First-principles data

Calculations on BiIrCl6 (C2) with r2SCAN+rVV10 yield a minimum Ir–Cl interatomic distance of 2.36 Å and a minimum Bi–Cl interatomic distance of 2.71 Å.
Calculations on Ba2Cu4Sn3Bi (P-4m2) with DFT (PBEsol) yield a lowest zone-center optical phonon frequency (negative if imaginary) of 18.61 1/cm.
With r2SCAN+rVV10 with HSE06 band edges, we obtain for an interstitial H atom (H(i)) in Se2S (C2) a ZPL energy for hole capture by the -1 charge state of 1.09 eV, a Franck–Condon shift for hole capture at charge -1 of 0.38 eV, an average phonon energy ⟨ħω⟩ for hole trapping at a defect of charge -1 of 21 meV, a classical barrier for nonradiative hole capture in charge state -1 of 0.33 eV, a photoluminescence peak energy for radiative recombination of a valence-band hole with the defect in charge state -1 of 0.71 eV and an emission FWHM at 300 K for hole capture in charge state -1 of 0.34 eV.
With HSE06 hybrid DFT, we obtain for Zn2Mn3O8 (C2/m) a largest magnitude of the magnetisation integrated over one Mn-centred atomic sphere of 2.65 μB.